First-principles data

SnInTe2 (I4_1/amd, #141)
functional: r2SCAN
magnetic moment: 0.00 μB/formula unit